Calculated properties

We ran r2SCAN+rVV10 on Rb2BeSiTe2Se2 in No. 15 and found that its ⟨γ⟩_Wulff is 0.25 J/m², its fraction of the Wulff shape covered by the predominant {hkl} family is 38 %, its particle flatness (Wulff model) is 1.07, its elongation of the equilibrium morphology is 2.45, its particle sphericity from the Wulff construction is 0.83 and its formation energy at a particle size of 5 nm is -0.822 eV/atom.